Mn₂AuC in C2/m, no. 12
functional: HSE12
cell volume V: 105.4 Å³
number of atoms in the cell: 8

VCo₂Zn in Fm-3m, no. 225
functional: DFT-PBE
cell volume V: 188.3 Å³
number of formula units Z: 4

Sn in I-43d, no. 220
functional: DFT (LDA)
cell volume V (12 atoms): 311.3 Å³

Sr5LaSn4O14 in Cm
functional: r²SCAN+rVV10
cell volume V (48 atoms): 696.0 Å³